Calculated properties

* TeSe$_{2}$ (#4): HSE06+SOC undoped Seebeck coefficient α at 600 K (scattering rate ∝ DOS) 453 μV K⁻¹, undoped Seebeck coefficient α at 900 K (scattering rate ∝ DOS) 348 μV K⁻¹
* GaInCuAgTe$_{4}$ (#82): r²SCAN+SOC (remark: The undoped crystal's own electrons and holes change the coefficient by 10 μV/K or more up to 10¹⁸ per cm³ at 600 K and up to 10¹⁹ at 900 K, and the second set's often at heavier doping and lower temperature too. Those values, of which some even have their sign reversed, hang on the gap, and on giving electrons and holes the same relaxation time. r2SCAN usually makes a gap too narrow. HSE06 gives these bands a gap of 0.90 eV) undoped Seebeck coefficient α at 300 K (scattering rate ∝ DOS) -712 μV K⁻¹, undoped Seebeck coefficient α at 600 K (scattering rate ∝ DOS) -351 μV K⁻¹, undoped Seebeck coefficient α at 900 K (scattering rate ∝ DOS) -233 μV K⁻¹
* CuMgLaP$_{2}$ (#156): r²SCAN+SOC (remark: The undoped crystal's own electrons and holes change the coefficient by 10 μV/K or more up to 10¹⁸ per cm³ at 600 K and up to 10¹⁹ at 900 K, and the second set's often at heavier doping and lower temperature too. Those values hang on the gap, and on giving electrons and holes the same relaxation time. r2SCAN usually makes a gap too narrow. HSE06 gives these bands a gap of 1.03 eV) undoped Seebeck coefficient α at 600 K (scattering rate ∝ DOS) 233 μV K⁻¹, undoped Seebeck coefficient α at 900 K (scattering rate ∝ DOS) 150 μV K⁻¹
* Pd2As (Cmc21): HSE06+SOC undoped Seebeck coefficient α at 300 K (scattering rate ∝ DOS) 4 μV K⁻¹, undoped Seebeck coefficient α at 600 K (scattering rate ∝ DOS) 1 μV K⁻¹, undoped Seebeck coefficient α at 900 K (scattering rate ∝ DOS) -4 μV K⁻¹
* Sc$_{5}$CuS$_{8}$ (#216): r²SCAN+SOC (remark: The undoped crystal's own electrons and holes change the coefficient by 10 μV/K or more up to 10¹⁸ per cm³ at 900 K, and the second set's often at heavier doping and lower temperature too. Those values hang on the gap, and on giving electrons and holes the same relaxation time. r2SCAN usually makes a gap too narrow. HSE06 gives these bands a gap of 2.09 eV) undoped Seebeck coefficient α at 600 K (scattering rate ∝ DOS) -1008 μV K⁻¹, undoped Seebeck coefficient α at 900 K (scattering rate ∝ DOS) -695 μV K⁻¹
* Hg$_{2}$NaO$_{2}$I (#180): r²SCAN+SOC undoped Seebeck coefficient α at 900 K (scattering rate ∝ DOS) -921 μV K⁻¹
* ordered Cd$_{0.5}$Zn$_{0.5}$O (#33): r²SCAN+SOC (remark: The undoped crystal's own electrons and holes change the coefficient by 10 μV/K or more up to 10¹⁹ per cm³ at 600 K and up to 10²⁰ at 900 K, and the second set's often at heavier doping and lower temperature too. Those values, of which some even have their sign reversed, hang on the gap, and on giving electrons and holes the same relaxation time. r2SCAN usually makes a gap too narrow. HSE06 gives these bands a gap of 1.59 eV) undoped Seebeck coefficient α at 300 K (scattering rate ∝ DOS) -739 μV K⁻¹, undoped Seebeck coefficient α at 600 K (scattering rate ∝ DOS) -341 μV K⁻¹, undoped Seebeck coefficient α at 900 K (scattering rate ∝ DOS) -214 μV K⁻¹
* TlPd$_{3}$H (#221): r²SCAN+SOC (remark: The undoped crystal's own electrons and holes change the coefficient by 10 μV/K or more up to 10²¹ per cm³ at 300 K, up to 10²¹ at 600 K and up to 10²¹ at 900 K, and the second set's often at heavier doping and lower temperature too. Those values hang on the overlap, and on giving electrons and holes the same relaxation time. r2SCAN can close a real gap. HSE06 gives these bands no gap) undoped Seebeck coefficient α at 300 K (scattering rate ∝ DOS) 3 μV K⁻¹, undoped Seebeck coefficient α at 600 K (scattering rate ∝ DOS) 7 μV K⁻¹, undoped Seebeck coefficient α at 900 K (scattering rate ∝ DOS) 9 μV K⁻¹
* c-hafnium(IV) nitride: HSE06+SOC undoped Seebeck coefficient α at 900 K (scattering rate ∝ DOS) -758 μV K⁻¹
* gamma-magnesium silver antimonide: HSE06+SOC undoped Seebeck coefficient α at 300 K (scattering rate ∝ DOS) -8 μV K⁻¹, undoped Seebeck coefficient α at 600 K (scattering rate ∝ DOS) -9 μV K⁻¹, undoped Seebeck coefficient α at 900 K (scattering rate ∝ DOS) -10 μV K⁻¹
* chalcopyrite In$_{0.5}$Al$_{0.5}$As: r²SCAN+SOC undoped Seebeck coefficient α at 900 K (scattering rate ∝ DOS) -700 μV K⁻¹
* SrCuInS3 (P21/m): HSE06+SOC undoped Seebeck coefficient α at 900 K (scattering rate ∝ DOS) -871 μV K⁻¹
* BaLiSb (#194): r²SCAN+SOC (remark: The undoped crystal's own electrons and holes change the coefficient by 10 μV/K or more up to 10¹⁸ per cm³ at 900 K, and the second set's often at heavier doping and lower temperature too. Those values hang on the gap, and on giving electrons and holes the same relaxation time. r2SCAN usually makes a gap too narrow. HSE06 gives these bands a gap of 1.04 eV) undoped Seebeck coefficient α at 600 K (scattering rate ∝ DOS) 456 μV K⁻¹, undoped Seebeck coefficient α at 900 K (scattering rate ∝ DOS) 309 μV K⁻¹
* geversite (platinum diantimonide): r²SCAN+SOC (remark: The undoped crystal's own electrons and holes change the coefficient by 10 μV/K or more up to 10¹⁹ per cm³ at 300 K, up to 10²⁰ at 600 K and up to 10²⁰ at 900 K, and the second set's often at heavier doping and lower temperature too. Those values hang on the gap, and on giving electrons and holes the same relaxation time. HSE06 gives these bands a gap of 0.11 eV) undoped Seebeck coefficient α at 300 K (scattering rate ∝ DOS) -20 μV K⁻¹, undoped Seebeck coefficient α at 600 K (scattering rate ∝ DOS) -5 μV K⁻¹, undoped Seebeck coefficient α at 900 K (scattering rate ∝ DOS) -3 μV K⁻¹
* Rh$_{3}$ScC (#221): HSE06+SOC undoped Seebeck coefficient α at 300 K (scattering rate ∝ DOS) 90 μV K⁻¹, undoped Seebeck coefficient α at 600 K (scattering rate ∝ DOS) 53 μV K⁻¹, undoped Seebeck coefficient α at 900 K (scattering rate ∝ DOS) 35 μV K⁻¹
* TeSe$_{3}$O (#1): HSE06+SOC undoped Seebeck coefficient α at 900 K (scattering rate ∝ DOS) 714 μV K⁻¹